Simulation summary

DFT-HSE06 gives the Mg_Hf–Si_Hf center in monoclinic hafnium oxide (remark: the host may rearrange around Mg_Hf–Si_Hf(+1); a lower state of Mg_Hf–Si_Hf(+1) may be missing; shallow levels aren't counted) an upper limit of the stable charge-state range of 1 e.